Computed values

formula  symmetry  functional  CV at 50 K [J/(mol K)]  CV at 100 K [J/(mol K)]  CV at 200 K [J/(mol K)]  CV at 298 K [J/(mol K)]  CV at 600 K [J/(mol K)]  CV at 1000 K [J/(mol K)]
La3Ge6N11  P4bm, no. 100  DFT (r2SCAN)  62  162  288  362  452  480
BaGe  Cmcm, no. 63  DFT (r2SCAN)  27.0  41.6  47.6  48.8  49.6  49.8
GaAl2As3  Cc, no. 9  DFT (r2SCAN)  33.0  75.0  118.8  133.8  145.2  148.2
Ga5O7(OH)  P63mc  DFT (r2SCAN)  24  83  185  246  311  330
Y6Al2SiS14  P3, no. 143  DFT (r2SCAN)  108  281  451  508  557  568
BaSrHfZrO6  P2_1, no. 4  DFT (r2SCAN)  47  108  176  207  236  244
Sr4Cu2WMoO12  P4/m  DFT (r2SCAN)  84  200  336  402  468  488
MgSb2F12  C2, no. 5  r²SCAN+rVV10  58  142  246  297  351  364
Hf3Te2  I4/mmm  r²SCAN+rVV10  54.0  97.0  116.5  121.0  124.0  124.5
TlScS2  P6_3/mmc, no. 194  DFT (r2SCAN)  32.8  61.2  86.0  93.2  98.0  99.2
LaEr3S6  P2_1/m, no. 11  DFT (r2SCAN)  66  146  212  231  245  248
MgGaAlTeSe3  P1, no. 1  r²SCAN+rVV10  56.7  105.7  148.4  161.7  170.8  173.6
cubic perovskite KUO3  -  r²SCAN+U  26.5  62.5  96.0  108.5  120.0  123.0
Mn2SnS6  C2/m, no. 12  r²SCAN+rVV10  34.2  99.9  174.6  199.8  217.8  222.3
BiAsSe  Pnma, no. 62  r²SCAN+rVV10  35.7  57.9  69.6  72.3  74.1  74.7
Ca2ZnP2  Cmc2_1, no. 36  DFT (r2SCAN)  25.5  68.0  104.0  114.5  122.0  124.0